Calculated properties

Compound & Space group & Case & Functional & Remark & Conduction-band effective mass [m_0] \\
\hline
InTiF5 & #44 & - & r2SCAN+SOC & doubtful & 3.47 \\
ZnHfN2 & I41/amd & - & DFT-r2SCAN & - & 0.39 \\
ordered Ba0.75Ca0.25S & #123 & - & r2SCAN+rVV10 & - & 0.48 \\
B2O3-I & - & +3% axial strain along [0001] at fixed cross-section & DFT (LDA) & - & 1.60 \\
CdC4N2H4Cl2 & C2/m & - & r2SCAN+rVV10 & - & 1.90 \\
C14H14Cl2N2O4 & #2 & - & r2SCAN+rVV10 & - & 26.00 \\
LaLuO3 & #194 & - & DFT-r2SCAN & - & 0.44 \\
C2H4Sb4 & #9 & - & r2SCAN+D3(BJ) & - & 0.51 \\